[DFT-r2SCAN] CaLuAlO4 (space group P4/nmm): volume of the unit cell (14 atoms) = 161.8 Å³, volume per atom = 11.56 Å³
[DFT-r2SCAN] Ta2Os3IrAl2 (space group Pn-3m): volume of the unit cell = 238.2 Å³, number of atoms in the cell = 16
[DFT-r2SCAN] TiMoRe2 (space group Fm-3m): volume of the unit cell (Z = 4) = 241.0 Å³, volume per atom = 15.06 Å³
[MACE-MPA-0 (machine-learned potential)] Zn2AlBiO6 (space group R3): volume of the unit cell (hexagonal axes, 30 atoms) = 334.9 Å³
[rev-vdW-DF2] alpha-GeS: volume of the unit cell (Z = 4) = 167.3 Å³
[DFT (LDA)] Sr2NiCu (space group R3m): volume of the unit cell (hexagonal axes) = 329.7 Å³, number of atoms in the cell = 12
[DFT-PBEsol] β-cristobalite SiO2 (space group I-42d): volume of the unit cell = 184.0 Å³, number of atoms in the cell = 12, volume per atom = 15.33 Å³
[DFT-r2SCAN] Sc7PtSb3Te3 (space group R3): volume of the unit cell (hexagonal axes, Z = 3) = 1050 Å³
[PET-OMat-S (machine-learned potential)] PtIrCu2Al2 (space group Fmm2): volume of the unit cell = 355.5 Å³, number of atoms in the cell = 24
[PET-MAD-S 1.6 (machine-learned potential)] TaW3 (space group P4/mmm): volume of the unit cell = 65.53 Å³, number of atoms in the cell = 4
[DFT-PBEsol] MgCd3S2Te2 (space group R3m): volume of the unit cell (hexagonal axes) = 693.0 Å³, number of atoms in the cell = 24, volume per atom = 28.88 Å³
[r2SCAN+rVV10] C28H20Cl6FeN4 (space group P-1): volume of the unit cell (59 atoms) = 658.4 Å³
[PET-OMat-S (machine-learned potential)] Hf2Si3C5 (space group P3m1): volume of the unit cell = 127.0 Å³, number of formula units Z = 1, volume per atom = 12.70 Å³
[DFT-PBE] thortveitite-type Cd2As2O7: volume of the unit cell = 317.2 Å³, number of atoms in the cell = 22
[DFT-PBEsol] Cd2Ag2AsPO8 (space group Amm2): volume of the unit cell (Z = 2) = 360.6 Å³
[DFT-r2SCAN] Ba7Bi3O2 (space group I4/mmm): volume of the unit cell = 853.7 Å³, number of atoms in the cell = 24
[rigid-ion Morse (force field)] GeSiO4 (space group P-421m): volume of the unit cell = 106.6 Å³, number of formula units Z = 2, volume per atom = 8.881 Å³
[optB86b-vdW] Nb3Ru5Ir4 (space group Pmmm): volume of the unit cell = 176.9 Å³, number of formula units Z = 1
[DFT-PBEsol] Co4P6N12S (space group I-43m) (remark: not the ground state): volume of the unit cell = 537.3 Å³, number of atoms in the cell = 46
[DFT-HSE06] ordered GaSb0.875P0.125 (space group P3m1): volume of the unit cell (16 atoms) = 442.7 Å³, volume per atom = 27.67 Å³
[MACE-MPA-0+D3(BJ) (machine-learned potential)] Sn6H12N3OP (space group R3m): volume of the unit cell (hexagonal axes) = 1139 Å³, number of atoms in the cell = 69, volume per atom = 16.50 Å³
[DFT (LDA)] simple cubic Si: volume of the unit cell (1 atom) = 15.68 Å³
[MACE-MPA-0 (machine-learned potential)] MgZn2Te3 (space group Cc): volume of the unit cell = 753.5 Å³, number of atoms in the cell = 24
[HSE06+D3] ZnAu2O4 (space group I41/amd): volume of the unit cell = 385.8 Å³, number of formula units Z = 4, volume per atom = 13.78 Å³